r²SCAN predicts that Ga2Pd3Sr [P6/mmm, #191] has a hull distance of 0.0 meV/atom, a cohesive energy Ec of 4.11 eV per atom, a density of states at the Fermi level of 0.19 per eV per atom, a Sommerfeld constant without mass enhancement of 2.64 mJ/(mol K²) and a crystallographic density Dx of 8.20 g/cm^3.
r²SCAN predicts that Pt4KB4 [I4/m, #87] has a hull distance of 83 meV/atom, a cohesive energy Ec of 5.63 eV per atom, a density of states at the Fermi level of 0.31 per eV per atom, a Sommerfeld constant without mass enhancement of 6.66 mJ/(mol K²), a crystallographic density Dx of 11.53 g/cm^3 and a ΔEf with SOC of -0.242 eV per atom.
r²SCAN predicts that LaNiC [P-1] has a hull distance of 52 meV/atom, a cohesive energy Ec of 5.66 eV per atom, a density of states at the Fermi level of 0.56 per eV per atom, a Sommerfeld constant without mass enhancement of 3.93 mJ/(mol K²) and a crystallographic density Dx of 6.58 g/cm^3.
r²SCAN gives Cu2Pt3Fe3 [Immm, #71] a hull distance of 51 meV/atom, a cohesive energy Ec of 5.06 eV per atom, a density of states at the Fermi level of 0.43 per eV per atom, a Sommerfeld constant without mass enhancement of 8.16 mJ/(mol K²), a crystallographic density Dx of 13.68 g/cm^3 and a ΔEf with SOC of -0.198 eV per atom.
r²SCAN predicts that VFe2Ir [P4/mmm] has a hull distance of 76 meV/atom, a cohesive energy Ec of 5.51 eV per atom, a density of states at the Fermi level of 0.67 per eV per atom, a Sommerfeld constant without mass enhancement of 6.28 mJ/(mol K²), a crystallographic density Dx of 11.47 g/cm^3 and a ΔEf with SOC of -0.232 eV per atom.
r²SCAN+U gives Mn4Cu3GdO12 [Im-3, #204] a hull distance of 6 meV/atom, a density of states at the Fermi level of 0.17 per eV per atom, a Sommerfeld constant without mass enhancement of 8.0 mJ/(mol K²) and a crystallographic density Dx of 6.56 g/cm^3.
r²SCAN gives FeMn [C2/m, #12] a hull distance of 156 meV/atom, a cohesive energy Ec of 3.79 eV per atom, a density of states at the Fermi level of 0.60 per eV per atom, a Sommerfeld constant without mass enhancement of 2.84 mJ/(mol K²) and a crystallographic density Dx of 7.02 g/cm^3.
r²SCAN gives Ta5Ru [C2/m] a hull distance of 0.0 meV/atom, a cohesive energy Ec of 7.91 eV per atom, a density of states at the Fermi level of 0.66 per eV per atom, a Sommerfeld constant without mass enhancement of 9.30 mJ/(mol K²), a crystallographic density Dx of 16.24 g/cm^3 and a ΔEf with SOC of -0.235 eV per atom.
r²SCAN gives Ca5Ga2Si [I4/mcm] a hull distance of 46 meV/atom, a cohesive energy Ec of 3.04 eV per atom, a density of states at the Fermi level of 0.63 per eV per atom, a Sommerfeld constant without mass enhancement of 11.92 mJ/(mol K²) and a crystallographic density Dx of 2.71 g/cm^3.
r²SCAN predicts that PdNi3Sr2As4 [P-4m2, #115] has a hull distance of 23 meV/atom, a cohesive energy Ec of 4.05 eV per atom, a density of states at the Fermi level of 0.59 per eV per atom, a Sommerfeld constant without mass enhancement of 13.9 mJ/(mol K²) and a crystallographic density Dx of 7.06 g/cm^3.
r²SCAN gives Rh2Ni6Cr [C2/m, #12] a hull distance of 59 meV/atom, a cohesive energy Ec of 4.69 eV per atom, a density of states at the Fermi level of 1.20 per eV per atom, a Sommerfeld constant without mass enhancement of 25.38 mJ/(mol K²) and a crystallographic density Dx of 9.68 g/cm^3.
r²SCAN predicts that Pd6BBi2 [Fm-3m] has a hull distance of 42 meV/atom, a cohesive energy Ec of 4.16 eV per atom, a density of states at the Fermi level of 0.40 per eV per atom, a Sommerfeld constant without mass enhancement of 8.55 mJ/(mol K²), a crystallographic density Dx of 11.9 g/cm^3 and a ΔEf with SOC of -0.187 eV per atom.
r²SCAN predicts that BiAlMg6 [Amm2, #38] has a hull distance of 117 meV/atom, a cohesive energy Ec of 2.01 eV per atom, a density of states at the Fermi level of 0.33 per eV per atom, a Sommerfeld constant without mass enhancement of 6.16 mJ/(mol K²), a crystallographic density Dx of 3.50 g/cm^3 and a ΔEf with SOC of 0.022 eV per atom.
r²SCAN gives Zn2CuY3 [P4/mmm, #123] a hull distance of 9 meV/atom, a cohesive energy Ec of 3.53 eV per atom, a density of states at the Fermi level of 0.76 per eV per atom, a Sommerfeld constant without mass enhancement of 10.74 mJ/(mol K²) and a crystallographic density Dx of 5.80 g/cm^3.
r²SCAN+rVV10 predicts that Rh2TiTe3 [P21/m] has a hull distance of 128 meV/atom, a cohesive energy Ec of 4.53 eV per atom, a density of states at the Fermi level of 0.61 per eV per atom, a Sommerfeld constant without mass enhancement of 8.58 mJ/(mol K²), a crystallographic density Dx of 7.38 g/cm^3 and a ΔEf with SOC of -0.510 eV per atom.
r²SCAN gives Al2RuNi [P4/mmm, #123] a hull distance of 0.0 meV/atom, a cohesive energy Ec of 5.31 eV per atom, a density of states at the Fermi level of 0.19 per eV per atom, a Sommerfeld constant without mass enhancement of 1.76 mJ/(mol K²) and a crystallographic density Dx of 7.10 g/cm^3.
r²SCAN predicts that Sc3CuGe3 [C2/m] has a hull distance of 32 meV/atom, a cohesive energy Ec of 4.73 eV per atom, a density of states at the Fermi level of 0.46 per eV per atom, a Sommerfeld constant without mass enhancement of 7.70 mJ/(mol K²) and a crystallographic density Dx of 5.52 g/cm^3.
r²SCAN+rVV10 predicts that Al5La10Br4 [I4/mcm, #140] has a hull distance of 0.0 meV/atom, a cohesive energy Ec of 4.47 eV per atom, a density of states at the Fermi level of 0.50 per eV per atom, a Sommerfeld constant without mass enhancement of 22.6 mJ/(mol K²) and a crystallographic density Dx of 5.46 g/cm^3.
r²SCAN predicts that SnZn4Ag3Ba2 [P-4m2, #115] has a hull distance of 87 meV/atom, a cohesive energy Ec of 2.44 eV per atom, a density of states at the Fermi level of 0.48 per eV per atom, a Sommerfeld constant without mass enhancement of 11.4 mJ/(mol K²), a crystallographic density Dx of 6.84 g/cm^3 and a ΔEf with SOC of -0.256 eV per atom.
r²SCAN predicts that Pd3RhLa2Si4 [P-4m2, #115] has a hull distance of 39 meV/atom, a cohesive energy Ec of 5.39 eV per atom, a density of states at the Fermi level of 0.52 per eV per atom, a Sommerfeld constant without mass enhancement of 12.2 mJ/(mol K²) and a crystallographic density Dx of 7.44 g/cm^3.
r²SCAN+rVV10 gives AgRhBa2 [R3m, #160] a hull distance of 66 meV/atom, a cohesive energy Ec of 3.51 eV per atom, a density of states at the Fermi level of 0.27 per eV per atom, a Sommerfeld constant without mass enhancement of 2.56 mJ/(mol K²) and a crystallographic density Dx of 5.30 g/cm^3.
r²SCAN gives NiRhB [Fdd2] a hull distance of 59 meV/atom, a cohesive energy Ec of 5.68 eV per atom, a density of states at the Fermi level of 0.51 per eV per atom, a Sommerfeld constant without mass enhancement of 3.60 mJ/(mol K²) and a crystallographic density Dx of 8.84 g/cm^3.
r²SCAN predicts that PtRhNi [I4mm, #107] has a hull distance of 38 meV/atom, a cohesive energy Ec of 5.31 eV per atom, a density of states at the Fermi level of 0.96 per eV per atom, a Sommerfeld constant without mass enhancement of 6.78 mJ/(mol K²), a crystallographic density Dx of 14.7 g/cm^3 and a ΔEf with SOC of -0.045 eV per atom.
r²SCAN gives SnPt6Y [P4/mmm, #123] a hull distance of 1 meV/atom, a cohesive energy Ec of 5.91 eV per atom, a density of states at the Fermi level of 0.52 per eV per atom, a Sommerfeld constant without mass enhancement of 9.84 mJ/(mol K²), a crystallographic density Dx of 17.08 g/cm^3 and a ΔEf with SOC of -0.681 eV per atom.
r²SCAN predicts that Cu2Y4S [C2/m, #12] has a hull distance of 39 meV/atom, a cohesive energy Ec of 4.65 eV per atom, a density of states at the Fermi level of 0.62 per eV per atom, a Sommerfeld constant without mass enhancement of 10.22 mJ/(mol K²) and a crystallographic density Dx of 5.15 g/cm^3.
r²SCAN predicts that InAu6Sr12 [Im-3, #204] has a hull distance of 58 meV/atom, a cohesive energy Ec of 2.91 eV per atom, a density of states at the Fermi level of 0.81 per eV per atom, a Sommerfeld constant without mass enhancement of 36.3 mJ/(mol K²), a crystallographic density Dx of 5.65 g/cm^3 and a ΔEf with SOC of -0.569 eV per atom.
r²SCAN predicts that Mg2Ni5AlB2 [P4/mbm] has a hull distance of 9 meV/atom, a cohesive energy Ec of 4.66 eV per atom, a density of states at the Fermi level of 0.52 per eV per atom, a Sommerfeld constant without mass enhancement of 12.2 mJ/(mol K²) and a crystallographic density Dx of 5.94 g/cm^3.
r²SCAN predicts that YErSm2P4 [P2/m, #10] has a hull distance of 5 meV/atom, a density of states at the Fermi level of 0.08 per eV per atom, a Sommerfeld constant without mass enhancement of 1.44 mJ/(mol K²) and a crystallographic density Dx of 6.01 g/cm^3.
r²SCAN gives Rh6CrMo3 [P21/m, #11] a hull distance of 34 meV/atom, a cohesive energy Ec of 5.50 eV per atom, a density of states at the Fermi level of 0.68 per eV per atom, a Sommerfeld constant without mass enhancement of 16.0 mJ/(mol K²) and a crystallographic density Dx of 11.28 g/cm^3.
r²SCAN+rVV10 gives SnCr2Te4 [Fd-3m, #227] a hull distance of 92 meV/atom, a cohesive energy Ec of 3.31 eV per atom, a density of states at the Fermi level of 0.60 per eV per atom, a Sommerfeld constant without mass enhancement of 9.87 mJ/(mol K²), a crystallographic density Dx of 5.84 g/cm^3 and a ΔEf with SOC of -0.307 eV per atom.
r²SCAN predicts that In2Sr8Si [Immm, #71] has a hull distance of 94 meV/atom, a cohesive energy Ec of 2.45 eV per atom, a density of states at the Fermi level of 0.26 per eV per atom, a Sommerfeld constant without mass enhancement of 6.6 mJ/(mol K²) and a crystallographic density Dx of 3.73 g/cm^3.
r²SCAN predicts that SnAlSc6 [P4/mmm, #123] has a hull distance of 25 meV/atom, a cohesive energy Ec of 4.25 eV per atom, a density of states at the Fermi level of 0.81 per eV per atom, a Sommerfeld constant without mass enhancement of 15.36 mJ/(mol K²), a crystallographic density Dx of 3.83 g/cm^3 and a ΔEf with SOC of -0.378 eV per atom.